First-principles data

GAM predicts that a (100)-oriented surface of BaCu2Si (#59) (8.3 Å thick film) (remark: doubtful: it includes the strain energy of another functional's geometry) has a surface energy of 0.74 J m-2. r2SCAN gives a (0001)-oriented surface of LiY2CuSe4 (#160) a surface energy of 0.35 J m-2. r2SCAN predicts that a (110)-oriented surface of marcasite-type RuP2 has a surface energy of 2.01 J m-2. r2SCAN+rVV10 gives the (21-30) surface of Rb3As (P63/mmc) a surface energy of 0.30 J m-2. r2SCAN predicts that a (40-1)-oriented surface of NiTi2S4 (#12) (terminated by S over Ti) has a surface energy of 0.50 J m-2. r2SCAN gives a (211)-oriented surface of CsAg3Te3 (#223) a surface energy of 0.24 J m-2. r2SCAN predicts that a (01-15)-oriented surface of ScNi4Al3 (#166) (spin-unpolarized) has a surface energy of 1.76 J m-2. r2SCAN gives the (011) surface of PbGa2O4 (Ama2) (remark: may be polar) a surface energy of 1.11 J m-2.